Computed values

cubic aluminum monosulfide (AlS) (Fm-3m, No. 225); r²SCAN; volume of the unit cell (8 atoms): 136.7 Å³
tetragonal calcium chloride; r²SCAN; unit cell volume (Z = 2): 171.1 Å³; volume per atom: 28.52 Å³
hexagonal KAgTe (P-6m2, No. 187); vdW-DF3-opt2; cell volume (3 atoms): 95.40 Å³
cubic ordered Ga<sub>0.25</sub>Al<sub>0.75</sub>N (P-43m, No. 215); GGA-PBEsol; cell volume V (8 atoms): 85.58 Å³
orthorhombic RbBaTaS<sub>4</sub> (Pnma, No. 62); HSEsol; unit cell volume: 807.8 Å³; number of formula units Z: 4; volume per atom: 28.85 Å³
CuAu-ordered AlGaAs<sub>2</sub> (P-4m2, No. 115); r²SCAN; cell volume V: 91.71 Å³; number of formula units Z: 1
orthorhombic ordered Hf<sub>0.8</sub>Zr<sub>0.2</sub>C (Immm, No. 71); GGA-PBEsol; volume of the unit cell: 246.7 Å³; number of atoms in the cell: 20; volume per atom: 12.34 Å³
tetragonal ScAgSb<sub>2</sub> (P4/nmm, No. 129); r2SCAN+rVV10; conventional cell volume: 179.5 Å³; number of atoms in the cell: 8
monoclinic TiNiAl<sub>6</sub> (C2, No. 5); MEAM (force field); unit cell volume (48 atoms): 730.6 Å³
Ca2Mn2Ge2N (C2/m); r²SCAN; volume of the conventional unit cell (14 atoms): 248.2 Å³
ZrGe2 (P6222); GGA-PBEsol; unit-cell volume: 158.9 Å³; number of formula units Z: 3
rhombohedral Rb<sub>3</sub>SrIn<sub>3</sub>I<sub>8</sub> (R-3m, No. 166); r2SCAN+rVV10; unit cell volume (hexagonal axes): 2138 Å³; number of atoms in the cell: 45
ZnSnP2 (P-4m2); LDA; cell volume V: 86.39 Å³; number of formula units Z: 1
monoclinic Ag<sub>2</sub>Al (Cm, No. 8); GGA-PBEsol; cell volume V: 194.8 Å³; number of formula units Z: 4
MnP2F12 (I-42d); PBE+U; volume of the unit cell: 835.2 Å³; number of atoms in the cell: 60
Bi2Sb2SSeTe4 (#8); r2SCAN+D3(BJ); volume of the unit cell: 624.6 Å³; number of formula units Z: 2
triclinic Sr<sub>3</sub>Co<sub>2</sub>O<sub>5</sub>(OH)<sub>2</sub>·2H<sub>2</sub>O (P1, No. 1); r2SCAN+rVV10; cell volume V (Z = 2): 423.2 Å³
Hf2Ir2Co2InSn (P-4m2); r²SCAN; unit cell volume (8 atoms): 133.5 Å³
Mo4Pd (Fmmm); HSE03; cell volume (20 atoms): 304.9 Å³
dioptase (CuSiO<sub>3</sub>·H<sub>2</sub>O); AM05; unit cell volume (hexagonal axes, 144 atoms): 1437 Å³
tetragonal Y<sub>4</sub>SiS<sub>3</sub> (I4/mmm, No. 139); r²SCAN; volume of the unit cell: 354.9 Å³; number of formula units Z: 2; volume per atom: 22.18 Å³
Na3RhO2 (Ibam); r²SCAN; unit cell volume: 333.4 Å³; number of atoms in the cell: 24; volume per atom: 13.89 Å³
orthorhombic ScMo<sub>2</sub>N<sub>3</sub> (Fdd2, No. 43); r²SCAN; volume of the unit cell (Z = 16): 1001 Å³
SrMgTiPt2 (I-4m2); GGA-PBEsol; unit cell volume (Z = 2): 206.7 Å³
tetragonal Sc<sub>4</sub>CoPd<sub>3</sub> (P4/mmm, No. 123); r²SCAN; volume of the conventional unit cell (8 atoms): 138.6 Å³
orthorhombic Sc<sub>3</sub>Mn<sub>2</sub>CuPb<sub>3</sub> (Amm2, No. 38); PET-OMat-S (machine-learned potential); volume of the conventional unit cell: 378.4 Å³; number of atoms in the cell: 18; volume per atom: 21.02 Å³
orthorhombic In<sub>3</sub>SbAs<sub>2</sub> (Cmc2<sub>1</sub>, No. 36); GGA-PBEsol; volume of the conventional unit cell (24 atoms): 725.7 Å³; volume per atom: 30.24 Å³
cubic hafnium oxide; vdW-DF-cx+U; volume of the conventional unit cell (12 atoms): 127.5 Å³
tetragonal MnCoCdSi (P4mm, No. 99); GGA-PBEsol; volume of the unit cell (4 atoms): 51.64 Å³
potassium chloride (KCl); PET-OMAD-S (machine-learned potential); volume of the conventional unit cell: 243.3 Å³; number of atoms in the cell: 8
BaSrTi2O6 (Pm); PET-MAD-S 1.6 (machine-learned potential); cell volume (10 atoms): 124.6 Å³
monoclinic W<sub>3</sub>MoS<sub>4</sub>Se<sub>4</sub> (Pm, No. 6); MACE-MPA-0+D3(BJ) (machine-learned potential); unit-cell volume: 229.8 Å³; number of formula units Z: 1; volume per atom: 19.15 Å³